Simulation summary

Q: What does vdW-DF2 give for triclinic CdSc$_{2}$SeTe$_{3}$ (P1, triclinic)?
A: The harmonic mean of the directional hole effective masses is 2.053 m_0, the G$_{H}$ is 7.97 GPa, the Young's modulus (Voigt–Reuss–Hill average) is 21.02 GPa, the ν$_{H}$ is 0.319 and the longitudinal sound velocity v$_{l}$ (polycrystalline) is 2.703 km s⁻¹.

Task: estimate the r²SCAN result for CsLi2I3 (P-4m2) (remark: doubtful).
Answer: harmonic mean of the directional hole effective masses 1.548 m_0

Task: estimate the HLE17 result for rhombohedral O$_{6}$PbSn$_{2}$Sr (R3, rhombohedral).
Answer: harmonic mean of the directional hole effective masses 1.907 m_0

Task: estimate the r²SCAN result for monoclinic O$_{8}$SnTi$_{3}$ (P2, monoclinic) (+0.75% strain applied along the [100] axis).
Answer: harmonic mean of the directional hole effective masses 2.155 m_0, strain energy E$_{s}$ 0.338 meV per atom and axial stress under uniaxial loading (tensile positive) 1.492 GPa

Task: estimate the r²SCAN result for monoclinic Cd$_{3}$S$_{4}$Se$_{2}$Sn$_{3}$ (C2/m, monoclinic).
Answer: harmonic mean of the directional hole effective masses 0.416 m_0

Q: What does r²SCAN give for monoclinic Ba$_{2}$O$_{6}$PbTe (C2/m, monoclinic)?
A: The harmonic mean of the directional hole effective masses is 0.820 m_0.

Q: What does GGA-PBEsol give for monoclinic HgS$_{2}$Te$_{3}$Zn$_{4}$ (Cm, monoclinic) ((001)-plane biaxial strain: -1.5%)?
A: The harmonic mean of the directional hole effective masses is 0.154 m_0, the strain energy E$_{s}$ is 3.215 meV per atom and the mean in-plane stress (negative in compression) is -1.287 GPa.

Task: estimate the rMS-RPBEl result for VS2H (R3m).
Answer: harmonic mean of the directional hole effective masses 2.700 m_0

Q: What does r²SCAN give for K5CuO2Te (P4/mmm) (remark: doubtful)?
A: The harmonic mean of the directional hole effective masses is 3.084 m_0.

Q: What does GGA-PBEsol give for rhombohedral F$_{6}$Rb$_{3}$Sb (R3, rhombohedral) (remark: doubtful)?
A: The harmonic mean of the directional hole effective masses is 5.997 m_0.

Q: What does r2SCAN+D3(BJ) give for monoclinic C$_{4}$H$_{5}$F$_{2}$NO$_{2}$ (P2$_{1}$/c, monoclinic) (remark: doubtful)?
A: The harmonic mean of the directional hole effective masses is 7.878 m_0.

Task: estimate the GGA-PBEsol result for NaIn3As2Se2 (P-4m2) (on the lattice of CuIn3As2Se2).
Answer: harmonic mean of the directional hole effective masses 0.188 m_0

Task: estimate the r²SCAN result for orthorhombic Cs$_{4}$H$_{4}$PdPt (Cmmm, orthorhombic).
Answer: harmonic mean of the directional hole effective masses 0.973 m_0, highest phonon frequency at q = 0 for the cell used in the calculation 1977 1/cm and energy relative to the composition-weighted average of Cs$_{2}$PdH$_{2}$ and Cs$_{2}$PtH$_{2}$ in their I4/mmm forms -0.450 meV per atom

Q: What does GGA-PBEsol give for rhombohedral Be$_{2}$SSe$_{4}$Zn$_{3}$ (R3m, rhombohedral)?
A: The harmonic mean of the directional hole effective masses is 0.378 m_0, the G$_{H}$ is 36.51 GPa, the Young's modulus (Voigt–Reuss–Hill average) is 93.79 GPa, the elastic stiffness constant C$_{11}$ is 125.4 GPa and the elastic stiffness constant C$_{12}$ is 46.65 GPa.

Task: estimate the GGA-PBEsol result for RbMg4PAs2 (P4/mmm).
Answer: harmonic mean of the directional hole effective masses 0.696 m_0, G$_{H}$ 17.25 GPa, Young's modulus (Voigt–Reuss–Hill average) 43.25 GPa, elastic stiffness constant C$_{11}$ 85.11 GPa and elastic stiffness constant C$_{12}$ 14.66 GPa

Q: What does mBEEF give for rhombohedral Al$_{2}$LuO$_{6}$Sc (R3, rhombohedral) (remark: doubtful: the cell isn't fully relaxed)?
A: The harmonic mean of the directional hole effective masses is 2.048 m_0 and the energy relative to the composition-weighted average of LuSc$_{3}$O$_{6}$ and LuAl$_{3}$O$_{6}$ in their R3 forms is -9.248 meV per atom.